Computed values

| formula | space group | theory | 4d-projected local density of states at the Fermi level per eV per rhodium atom | 3d-projected local density of states at the Fermi level per eV per zinc atom | 4s-projected local density of states at the Fermi level per eV per gallium atom | 4p-projected local density of states at the Fermi level per eV per gallium atom |
|---|---|---|---|---|---|---|
| Rh-Zn-Ga compound Rh$_2$ZnGa$_2$ | P4/mbm | r2SCAN meta-GGA | 0.45 | 0.009 | 0.025 | 0.27 |